DFT results

[DFT (r2SCAN)] Na2UB2O7 (space group C2/c, #15): average Bader charge of Na = 0.90 e, average Bader charge of U = 3.06 e, average Bader charge of B = 2.42 e, average Bader charge of O = -1.39 e
[DFT (r2SCAN)] Ni2SnGe (space group Pbcm, #57): average Bader charge of Ni = -0.30 e, average Bader charge of Sn = 0.47 e, average Bader charge of Ge = 0.12 e
[DFT (r2SCAN)] ZnAl4 (space group I4/m): average Bader charge of Zn = -0.56 e, average Bader charge of Al = 0.14 e
[r2SCAN+U] Pu7SeBr12 (space group R-3): average Bader charge of Pu = 1.49 e, average Bader charge of Se = -1.52 e, average Bader charge of Br = -0.75 e